Calculated properties

Compound, Symmetry, System, Functional, Remark, Result, experiment
Cs2HgF4, I4/mmm, -, DFT-r2SCAN, -, one-dimensional r.m.s. amplitude of vibration of cesium atoms at 0 K 0.050 angstrom; one-dimensional r.m.s. amplitude of vibration of mercury atoms at 0 K 0.036 angstrom; one-dimensional r.m.s. amplitude of vibration of fluorine atoms at 0 K 0.085 angstrom, -
orthorhombic SrTm2S4, "Pnma, No. 62", -, DFT-r2SCAN, -, single-crystal elastic constant C11 105 GPa; single-crystal elastic constant C12 37.2 GPa; single-crystal elastic constant C13 42.2 GPa; single-crystal elastic constant C22 139 GPa; single-crystal elastic constant C23 47.0 GPa; single-crystal elastic constant C33 131 GPa, -
triclinic C10H18Br2N4Se2Sn, "P-1, No. 2", -, r2SCAN+D3(BJ), doubtful, CBM effective mass 2.44 m_e, -
hexagonal PdAu6Sn, "P-6m2, No. 187", -, DFT-r2SCAN, -, ħω_p 5.44 eV; Fermi velocity vF (rms) 8.17 ×10⁵ m/s; ρ0λ product 14.4 ×10⁻¹⁶ Ω m²; minimum unscreened plasma frequency 5.06 eV; largest principal plasma frequency 6.13 eV; best-axis ρλ 11.5 ×10⁻¹⁶ Ω m², -
monoclinic Zr5VC6, "C2/m, No. 12", -, DFT-PBEsol, -, reflectance (589 nm) 46.98 %; refractive index at 193 nm 1.907, -
monoclinic Sr2Ca2Zn2BiAs3, "Cm, No. 8", -, PET-OMat-S (machine-learned potential), -, average volume per atom 27.2 Å^3/atom, -
monoclinic Sr3La2UN6, "C2/m, No. 12", -, DFT-HSE06, -, calculated lowest direct bandgap 2.14 eV; calculated E_gap with SO coupling 1.95 eV; calculated Eg^dir (with SOC) 1.98 eV, -
Li2TiIr2ZnGa2, P-4m2, -, DFT-r2SCAN, -, absorptive part of the interband relative permittivity at 0.5 eV 52; absorptive part of the interband relative permittivity at 0.75 eV 31; absorptive part of the interband relative permittivity at 1 eV 18; absorptive part of the interband relative permittivity at 1.25 eV 14; absorptive part of the interband relative permittivity at 1.5 eV 18; absorptive part of the interband relative permittivity at 2 eV 17, -
a-Ga28Sb12Se60, -, -, DFT-r2SCAN, a learned potential made the glass, static dielectric constant ε0 15.805, -
ilmenite-type MnGeO3, R-3, "(10-11) surface, ending in O over Ge", r2SCAN+U, -, on-site magnetic moment μ of the outermost Mn atoms 4.05 μ_B, -
a-As24Ga8Se68, -, -, r2SCAN with HSE06's shift, "a learned potential made the glass; this method failed a lab check: Tauc gap, between like materials", calculated optical band gap Eg from the Tauc plot 1.559 eV, -
monoclinic FeCo6Ga3, "P21/m, No. 11", -, DFT-r2SCAN, -, calculated electronic band gap 0.00 eV, -
monoclinic CuAuTe2, "C2/m, No. 12", -, r2SCAN+rVV10, elastically unstable, single-crystal elastic constant C44 5.7 GPa; single-crystal elastic constant C55 29.5 GPa; single-crystal elastic constant C66 -7.8 GPa; single-crystal elastic constant C15 -16.1 GPa; single-crystal elastic constant C25 4.9 GPa; single-crystal elastic constant C35 -6.1 GPa, -
orthorhombic B4PAsSb2, "Pmm2, No. 25", -, DFT (LDA), -, lowest optical-branch frequency at the BZ center (negative for an imaginary mode) 114.9 cm⁻¹, -
CrN, P63/mmc, at 600 K, DFT-r2SCAN, -, median MFP of heat-carrying phonons 54 nm; median group velocity of heat-carrying phonons 5.0 km s⁻¹; median lifetime of the phonons responsible for heat conduction 9.7 ps, -
rhombohedral LaFeO3, R-3c, -, r2SCAN+U, -, oxygen electric field gradient (Vzz) 3.54 ×10²¹ V/m²; ηQ(O) 0.45; magnitude of e²qQ/h at the O site 2.19 MHz; highest pure quadrupole resonance frequency of oxygen 0.633 MHz, -
orthorhombic NiPS, "Pbcn, No. 60", -, r2SCAN+rVV10, -, sulfur electric field gradient (Vzz) 12.6 ×10²¹ V/m²; ηQ(S) 0.72; magnitude of e²qQ/h at the S site 21.2 MHz; highest pure quadrupole resonance frequency of sulfur 11.5 MHz, -
Sr3In2Sn, Cmmm, -, DFT-r2SCAN, -, g(EF) 0.30 per eV per atom, -
triclinic V4O7F5, "P1, No. 1", -, DFT-HSE06, -, calculated lowest direct bandgap 2.53 eV, -
triclinic Sc13Mg2, "P-1, No. 2", -, DFT-r2SCAN, -, formation energy per atom 0.05 eV per atom, -
tetragonal Rb2CuHgCl6, "I4/mmm, No. 139", -, r2SCAN+U+rVV10, -, n(Rb 4p) per atom summed over filled states 6.0; band center ε_4p − E_VBM of occupied Rb states -9.36 eV; n(Cu 3d) per atom summed over filled states 9.4; band center ε_3d − E_VBM of occupied Cu states -3.47 eV; n(Hg 5d) per atom summed over filled states 9.9; band center ε_5d − E_VBM of occupied Hg states -5.99 eV, -
wurtzite AlN, P63mc, +2.25% shear strain between [0001] and [11-20], DFT-r2SCAN, -, lowest optical-branch frequency at the BZ center (negative for an imaginary mode) 249.3 cm⁻¹; average ε∞ 4.203; n∞ (orientational average) 2.050, "unstrained AlN (P63mc): electronic permittivity = 4.6, refractive index = 2.15 (at 413.3 nm)"
L21 Mn2VSi, -, -, DFT-r2SCAN, -, modulus of rigidity 144 GPa; Young's modulus (Y) 363 GPa, -
amorphous Mg35Si30B27Al8 oxynitride with 20% N, -, -, r2SCAN+rVV10, a learned potential made the glass, site-averaged Al Born charge 2.67 e; site-averaged B Born charge 2.02 e; site-averaged Mg Born charge 2.04 e; site-averaged N Born charge -2.03 e; site-averaged O Born charge -1.73 e; site-averaged Si Born charge 3.06 e, -
monoclinic Zn2MoO5, "C2/c, No. 15", -, DFT-r2SCAN, -, formation energy per atom -1.82 eV per atom, -
NiIrGe2, Pmc21, -, DFT-r2SCAN, -, nearest-neighbour Ni–Ge distance 2.36 angstrom; nearest-neighbour Ir–Ge distance 2.43 angstrom, -
orthorhombic HfSnSe3, "Pnma, No. 62", -, r2SCAN+rVV10, -, calculated electronic band gap 1.01 eV, -
orthorhombic CdZn(CN2)2, "I212121, No. 24", -, DFT-HSE06, -, calculated lowest direct bandgap 4.51 eV; density 3.52 g/cm³; energy above the convex hull of competing phases 53 meV/atom, -
"cubic Li2Te(111) with a hexagonal NbN(10-10) overlayer, lattice match 2", -, -, r2SCAN+rVV10, this method failed a lab check: work of separation, ideal work of separation 0.472 J m⁻², -
orthorhombic BeSeO3·H2O, "P212121, No. 19", -, DFT-r2SCAN, signs depend on the cell's orientation, "piezoelectric polarisation per unit strain, e14 0.16 C m⁻²; piezoelectric polarisation per unit strain, e25 0.08 C m⁻²; piezoelectric polarisation per unit strain, e36 -0.04 C m⁻²", -
trigonal manganese hexacyanoosmate(II), "P-31m, No. 162", at 300 K, DFT-r2SCAN, -, isochoric heat capacity Cv 2.03 MJ/(m³ K), -
(10-1)-oriented monoclinic stannous fluoride surface, -, "outermost layer F, subsurface Sn, from the bulk band edges", DFT-r2SCAN, -, CBM depth below vacuum 2.13 eV, -